r²SCAN gives orthorhombic GaZr6C4 (Cmcm, No. 63) a 4d orbital population per Zr atom (occupied states) of 2.8, a 4s orbital population per Ga atom (occupied states) of 1.2, an E_F-referenced center of mass of the occupied Ga 4s partial DOS of -6.50 eV, a 4p orbital population per Ga atom (occupied states) of 2.5, an E_F-referenced center of mass of the occupied Ga 4p partial DOS of -1.87 eV and a 2p orbital population per C atom (occupied states) of 3.3.
r2SCAN+rVV10 predicts that monoclinic CuPS4 (C2/c, No. 15) has a 3d orbital population per Cu atom (occupied states) of 9.4, a normalized first moment of the occupied Cu 3d projected density of states about the VBM of -3.06 eV, a 3p orbital population per P atom (occupied states) of 2.8, a 3p orbital population per S atom (occupied states) of 4.5 and a normalized first moment of the occupied S 3p projected density of states about the VBM of -2.56 eV.
r²SCAN gives orthorhombic Ir3Fe (Pmmm, No. 47) a 3d orbital population per Fe atom (occupied states) of 6.5, an E_F-referenced center of mass of the occupied Fe 3d partial DOS of -3.48 eV, a 5d orbital population per Ir atom (occupied states) of 7.9 and an E_F-referenced center of mass of the occupied Ir 5d partial DOS of -3.82 eV.
r²SCAN predicts that monoclinic Ni3Co2Fe2 (C2/m, No. 12) has a 3d orbital population per Fe atom (occupied states) of 6.6, an E_F-referenced center of mass of the occupied Fe 3d partial DOS of -3.32 eV, a 3d orbital population per Co atom (occupied states) of 7.7, an E_F-referenced center of mass of the occupied Co 3d partial DOS of -2.88 eV, a 3d orbital population per Ni atom (occupied states) of 8.8 and an E_F-referenced center of mass of the occupied Ni 3d partial DOS of -2.26 eV.
r²SCAN gives tetragonal Pd4MnCa2As3 (P-4m2, No. 115) a 3d orbital population per Mn atom (occupied states) of 5.4, an E_F-referenced center of mass of the occupied Mn 3d partial DOS of -3.54 eV, a 4d orbital population per Pd atom (occupied states) of 9.3, an E_F-referenced center of mass of the occupied Pd 4d partial DOS of -3.49 eV, a 4s orbital population per As atom (occupied states) of 1.7 and an E_F-referenced center of mass of the occupied As 4s partial DOS of -11.63 eV.
r²SCAN gives Heusler Pd2YSb a 4d orbital population per Y atom (occupied states) of 2.1, an E_F-referenced center of mass of the occupied Y 4d partial DOS of -3.19 eV, a 4d orbital population per Pd atom (occupied states) of 9.4, an E_F-referenced center of mass of the occupied Pd 4d partial DOS of -3.28 eV, a 5s orbital population per Sb atom (occupied states) of 1.5 and an E_F-referenced center of mass of the occupied Sb 5s partial DOS of -10.21 eV.
r²SCAN gives hexagonal ZnPt3Y2 (P63/mmc, No. 194) a 4d orbital population per Y atom (occupied states) of 2.2, an E_F-referenced center of mass of the occupied Y 4d partial DOS of -2.99 eV, a 5d orbital population per Pt atom (occupied states) of 9.0, an E_F-referenced center of mass of the occupied Pt 5d partial DOS of -3.76 eV, a 3d orbital population per Zn atom (occupied states) of 10 and an E_F-referenced center of mass of the occupied Zn 3d partial DOS of -7.51 eV.
r²SCAN gives half-Heusler PbAuHo a 6p orbital population per Pb atom (occupied states) of 3.1 and an E_F-referenced center of mass of the occupied Pb 6p partial DOS of -2.76 eV.
r²SCAN predicts that MgPtZn4 (F-43m) has a 5d orbital population per Pt atom (occupied states) of 9.3, an E_F-referenced center of mass of the occupied Pt 5d partial DOS of -3.41 eV, a 3d orbital population per Zn atom (occupied states) of 10 and an E_F-referenced center of mass of the occupied Zn 3d partial DOS of -8.06 eV.
r2SCAN+rVV10 predicts that monoclinic SnBa5Te6 (C2/m, No. 12) has a 5p orbital population per Ba atom (occupied states) of 6.0, a normalized first moment of the occupied Ba 5p projected density of states about the VBM of -12.60 eV, a 5s orbital population per Sn atom (occupied states) of 2.0, a normalized first moment of the occupied Sn 5s projected density of states about the VBM of -5.22 eV, a 5p orbital population per Sn atom (occupied states) of 1.8 and a 5s orbital population per Te atom (occupied states) of 1.8.
r²SCAN gives tetragonal Rh3MgLa2Si4 (P-4m2, No. 115) a 3p orbital population per Si atom (occupied states) of 2.9 and an E_F-referenced center of mass of the occupied Si 3p partial DOS of -2.97 eV.
r2SCAN+rVV10 gives triclinic SbBr11 (P-1, No. 2) a 5s orbital population per Sb atom (occupied states) of 1.4, a normalized first moment of the occupied Sb 5s projected density of states about the VBM of -10.01 eV, a 5p orbital population per Sb atom (occupied states) of 2.4, a 4p orbital population per Br atom (occupied states) of 5.1 and a normalized first moment of the occupied Br 4p projected density of states about the VBM of -1.86 eV.
r²SCAN gives tetragonal Ru5W2TiB2 (P4/mbm, No. 127) a 2p orbital population per B atom (occupied states) of 2.5 and an E_F-referenced center of mass of the occupied B 2p partial DOS of -5.39 eV.
r²SCAN predicts that tetragonal Al3ZnLa12 (P4/mmm, No. 123) has a 3p orbital population per Al atom (occupied states) of 2.1 and an E_F-referenced center of mass of the occupied Al 3p partial DOS of -1.20 eV.
r²SCAN predicts that rhombohedral GdCsO2 (R-3m, No. 166) has a 5p orbital population per Cs atom (occupied states) of 5.9, a normalized first moment of the occupied Cs 5p projected density of states about the VBM of -8.05 eV, a 5d orbital population per Gd atom (occupied states) of 1.2, a normalized first moment of the occupied Gd 5d projected density of states about the VBM of -1.69 eV, a 4f orbital population per Gd atom (occupied states) of 7.1 and a normalized first moment of the occupied Gd 4f projected density of states about the VBM of -2.16 eV.
r²SCAN predicts that orthorhombic PtNiCoV (Pmmm, No. 47) has a 3d orbital population per V atom (occupied states) of 3.9, an E_F-referenced center of mass of the occupied V 3d partial DOS of -2.62 eV, a 3d orbital population per Co atom (occupied states) of 7.8, an E_F-referenced center of mass of the occupied Co 3d partial DOS of -2.56 eV, a 3d orbital population per Ni atom (occupied states) of 8.8 and an E_F-referenced center of mass of the occupied Ni 3d partial DOS of -2.34 eV.
r²SCAN gives orthorhombic Au6Cu5As (Immm, No. 71) a 4p orbital population per As atom (occupied states) of 3.8 and an E_F-referenced center of mass of the occupied As 4p partial DOS of -4.14 eV.
r²SCAN gives Ba2In3Al5 (P-4m2) a 5p orbital population per Ba atom (occupied states) of 5.9, an E_F-referenced center of mass of the occupied Ba 5p partial DOS of -13.96 eV, a 5s orbital population per In atom (occupied states) of 1.1, an E_F-referenced center of mass of the occupied In 5s partial DOS of -6.08 eV, a 5p orbital population per In atom (occupied states) of 2.4 and an E_F-referenced center of mass of the occupied In 5p partial DOS of -3.00 eV.
r2SCAN+rVV10 gives hexagonal UCeH2Br4 (P-6m2, No. 187) a 1s orbital population per H atom (occupied states) of 1.1, a normalized first moment of the occupied H 1s projected density of states about the VBM of -4.18 eV, a 4p orbital population per Br atom (occupied states) of 5.2 and a normalized first moment of the occupied Br 4p projected density of states about the VBM of -4.40 eV.
r²SCAN gives orthorhombic Ga3Ag2Sc2 (Cmcm, No. 63) a 4p orbital population per Ga atom (occupied states) of 2.6 and an E_F-referenced center of mass of the occupied Ga 4p partial DOS of -2.75 eV.
r²SCAN predicts that tetragonal Rh3Sc (I4/mmm, No. 139) has a 3d orbital population per Sc atom (occupied states) of 1.8, an E_F-referenced center of mass of the occupied Sc 3d partial DOS of -2.58 eV, a 4d orbital population per Rh atom (occupied states) of 8.3 and an E_F-referenced center of mass of the occupied Rh 4d partial DOS of -2.56 eV.
r2SCAN+U gives triclinic TiVP2O8 (P1, No. 1) a 3d orbital population per Ti atom (occupied states) of 2.0, a normalized first moment of the occupied Ti 3d projected density of states about the VBM of -5.61 eV, a 3d orbital population per V atom (occupied states) of 3.3, a normalized first moment of the occupied V 3d projected density of states about the VBM of -1.69 eV, a 3p orbital population per P atom (occupied states) of 1.0 and a normalized first moment of the occupied P 3p projected density of states about the VBM of -7.77 eV.
r²SCAN gives Ag4Au2Sn (C2/m) a 5p orbital population per Sn atom (occupied states) of 3.2 and an E_F-referenced center of mass of the occupied Sn 5p partial DOS of -3.63 eV.
r²SCAN gives YIr4Sn6 (I-42m) a 4d orbital population per Y atom (occupied states) of 1.9, an E_F-referenced center of mass of the occupied Y 4d partial DOS of -3.36 eV, a 5d orbital population per Ir atom (occupied states) of 8.2, an E_F-referenced center of mass of the occupied Ir 5d partial DOS of -3.52 eV, a 5s orbital population per Sn atom (occupied states) of 1.4 and an E_F-referenced center of mass of the occupied Sn 5s partial DOS of -8.44 eV.
r²SCAN predicts that hexagonal Pt3PdLaB (P6/mmm, No. 191) has a 5d orbital population per Pt atom (occupied states) of 8.9, an E_F-referenced center of mass of the occupied Pt 5d partial DOS of -3.96 eV, a 2p orbital population per B atom (occupied states) of 2.5 and an E_F-referenced center of mass of the occupied B 2p partial DOS of -5.38 eV.
r²SCAN predicts that hexagonal Ni13Ce3B2 (P6/mmm, No. 191) has a 5d orbital population per Ce atom (occupied states) of 2.7, an E_F-referenced center of mass of the occupied Ce 5d partial DOS of -3.10 eV, a 4f orbital population per Ce atom (occupied states) of 1.0, an E_F-referenced center of mass of the occupied Ce 4f partial DOS of -1.22 eV, a 3d orbital population per Ni atom (occupied states) of 8.8 and an E_F-referenced center of mass of the occupied Ni 3d partial DOS of -2.13 eV.
r2SCAN+rVV10 gives orthorhombic C6HF3N4 (P212121, No. 19) a 2p orbital population per F atom (occupied states) of 5.2 and a normalized first moment of the occupied F 2p projected density of states about the VBM of -5.53 eV.
r²SCAN gives tetragonal AgIrSr2N (P4/mmm, No. 123) a 5d orbital population per Ir atom (occupied states) of 7.8, an E_F-referenced center of mass of the occupied Ir 5d partial DOS of -2.90 eV, a 4d orbital population per Ag atom (occupied states) of 9.9, an E_F-referenced center of mass of the occupied Ag 4d partial DOS of -5.00 eV, a 2p orbital population per N atom (occupied states) of 4.3 and an E_F-referenced center of mass of the occupied N 2p partial DOS of -5.06 eV.
r²SCAN predicts that K2Ge(IO3)6 (R-3) has a 3p orbital population per K atom (occupied states) of 6.0, a normalized first moment of the occupied K 3p projected density of states about the VBM of -10.79 eV, a 4s orbital population per Ge atom (occupied states) of 0.6, a normalized first moment of the occupied Ge 4s projected density of states about the VBM of -8.37 eV, a 4p orbital population per Ge atom (occupied states) of 1.0 and a normalized first moment of the occupied Ge 4p projected density of states about the VBM of -5.38 eV.
r2SCAN+rVV10 gives C9H10N4O4 (P-1) a 2p orbital population per C atom (occupied states) of 2.7, a normalized first moment of the occupied C 2p projected density of states about the VBM of -5.02 eV, a 1s orbital population per H atom (occupied states) of 0.6, a normalized first moment of the occupied H 1s projected density of states about the VBM of -5.29 eV, a 2p orbital population per O atom (occupied states) of 4.4 and a normalized first moment of the occupied O 2p projected density of states about the VBM of -3.74 eV.
r²SCAN gives CaSc5Au6 (Immm) a 3d orbital population per Sc atom (occupied states) of 1.9, an E_F-referenced center of mass of the occupied Sc 3d partial DOS of -2.39 eV, a 5d orbital population per Au atom (occupied states) of 9.6 and an E_F-referenced center of mass of the occupied Au 5d partial DOS of -5.14 eV.
r2SCAN+rVV10 gives orthorhombic PaRbF6 (Cmme, No. 67) a 4p orbital population per Rb atom (occupied states) of 6.0, a normalized first moment of the occupied Rb 4p projected density of states about the VBM of -6.82 eV, a 6d orbital population per Pa atom (occupied states) of 1.3, a normalized first moment of the occupied Pa 6d projected density of states about the VBM of -2.70 eV, a 5f orbital population per Pa atom (occupied states) of 1.3 and a normalized first moment of the occupied Pa 5f projected density of states about the VBM of -1.45 eV.